Calculated properties

Compound; Space group; Theory; D(EF) [per eV per atom]
tetragonal Ir4Ga8B; I41/acd; r²SCAN; 0.29
orthorhombic Sc5Ni4Ge4Si2; Immm; r²SCAN; 0.32
trigonal LaMg2Sb2; P-3m1; r²SCAN+rVV10; 0.40
orthorhombic Th2S3; Pnma; r²SCAN; 0.43
hexagonal Sr5Al6; P-6m2; r²SCAN; 0.58
tetragonal CuAmOSe; P4/nmm; r²SCAN; 0.45
rhombohedral Y4Mg3Bi; R-3m; r²SCAN; 0.70
monoclinic Ir3Te2Se4; C2/m; r²SCAN; 0.30